Simulation summary

Within r2SCAN meta-GGA, Co4Ru3 (space group I4/mmm, tetragonal) (remark: the magnetic order is undecided) is found to have a total magnetic moment per formula unit of 0.00 μB.

Sr2RuNbO6 (space group I4122) was studied in r2SCAN meta-GGA (remark: the magnetic order is undecided), where its total spin moment equals 1.0 μB/formula unit.

Within r2SCAN+rVV10, C30H24CoN4O8 (space group P-1, triclinic) is found to have a magnetic moment of 3.00 μB/formula unit.

Within r2SCAN meta-GGA, Na15CuMo8O32 (space group R-3m) is found to have a total spin moment of 0.00 μB/formula unit.

Within r2SCAN meta-GGA, LiScSe2 (space group R-3m, rhombohedral) is found to have a net moment of 0.00 μB per formula unit.

Na2Cu4S3 (space group C2/m, monoclinic) was studied in DFT (PBE), where its total magnetic moment equals 0.00 μB/formula unit.

Lu2ZrO3F4 (space group Aem2, orthorhombic) was studied in r2SCAN meta-GGA, where its total magnetic moment equals 0.00 μB/formula unit.

Within r2SCAN meta-GGA, W6RuC7 (space group R3m, rhombohedral) is found to have a net magnetic moment per formula unit of 0.00 μB.

Within r2SCAN meta-GGA, ScTa2N3 (space group P63/mmc) is found to have a net magnetic moment per formula unit of 0.00 μB.

NaNbN2 (space group C2/c, monoclinic) was studied in r2SCAN meta-GGA, where its net magnetic moment equals 0.00 μB per formula unit.

Cs2NaTlF6 (space group Fm-3m, cubic) was studied in r2SCAN meta-GGA, where its net moment equals 0.00 μB per formula unit.

Within HSE06 hybrid DFT, Ag8Ga7MoO16 (space group R-3m, rhombohedral) (remark: the magnetic order is undecided) is found to have a magnetic moment of 0.00 μB/formula unit.

Within HSE06 hybrid DFT, FeCu4SeS3 (space group Cm, monoclinic) (remark: another spin order may be lower) is found to have a total spin moment per formula unit of 4.00 μB.

Y6PdTe2 (space group Pnma, orthorhombic) was studied in r2SCAN+rVV10, where its total magnetic moment per formula unit equals 0.27 μB.

Be2Si3CN4 (space group Cmc2_1, orthorhombic) was studied in HSE06 hybrid DFT, where its total magnetic moment equals 0.00 μB per formula unit.

Nb2Mo2O11 (space group Imm2, orthorhombic) was studied in r2SCAN+rVV10, where its total spin moment equals 0.00 μB/formula unit.

Within r2SCAN meta-GGA, ScMnGa (space group P4/nmm, tetragonal) (remark: other calculations of this phase find no net moment) is found to have a total magnetic moment per formula unit of 3.38 μB.

L12 CrPd3 (space group Pm-3m) was studied in mBEEF (remark: not the ground state), where its net magnetic moment equals 3.19 μB/formula unit.

Within DFT-LDA, Sr2IrRuFe2Pb4 (space group C222, orthorhombic) (remark: another spin order may be lower) is found to have a magnetic moment of 4.30 μB/formula unit.

FeAl2 (space group Fmmm, orthorhombic) was studied in HSE06 hybrid DFT, where its net moment equals 0.00 μB per formula unit.

In2SiSe (space group I-42d, tetragonal) was studied in r2SCANh, where its net moment equals 0.00 μB per formula unit.

VSnSSe3 (space group Pm, monoclinic) was studied in rVV10 (remark: another spin order may be lower), where its total spin moment equals 0.69 μB per formula unit.

HgCrF6 (space group R-3, rhombohedral) was studied in r2SCAN+rVV10 (remark: other calculations of this phase find no net moment), where its net moment per formula unit equals 2.0 μB.

LiTiN2 (space group I-42d, tetragonal) was studied in r2SCAN meta-GGA, where its total spin moment per formula unit equals 1.0 μB.

Within r2SCAN meta-GGA, Co3SeS4 (space group R3m) is found to have a total spin moment per formula unit of 0.11 μB.

Within r2SCAN meta-GGA, Cs2Pd2Au (space group R-3m) (remark: the magnetic order is undecided) is found to have a total magnetic moment of 0.24 μB/formula unit.

Within r2SCAN+rVV10, MgCd4S5 (space group I-4, tetragonal) is found to have a net moment of 0.00 μB/formula unit.

Within r2SCAN meta-GGA, ZnBe2Te3 (space group Cmc2_1, orthorhombic) is found to have a total magnetic moment of 0.00 μB per formula unit.

Within r2SCAN meta-GGA, Li4(BH4)Cl3 (space group Cmc2_1, orthorhombic) is found to have a magnetic moment of 0.00 μB/formula unit.

Fe6GeSi (space group P4/mmm, tetragonal) was studied in r2SCAN meta-GGA, where its magnetic moment equals 14.25 μB per formula unit.

Within r2SCAN meta-GGA, AlHf3N2 (space group P6_3/mmc, hexagonal) is found to have a magnetic moment of 0.00 μB/formula unit.

BaMg2Ru2O7 (space group I4/mmm, tetragonal) was studied in r2SCAN meta-GGA, where its total spin moment per formula unit equals 0.00 μB.